First-principles data

At the r²SCAN+rVV10 level, PdB<sub>2</sub>S<sub>4</sub>O<sub>16</sub> [P-1] shows a specific heat at constant volume at 298 K of 0.642 J g⁻¹ K⁻¹.